{"compound": "Cr2Co", "space_group": "Fd-3m, cubic", "method": "DFT-PBEsol", "unit cell volume [Å³]": 266.2, "number of formula units Z": 8, "volume per atom [Å³]": 11.09}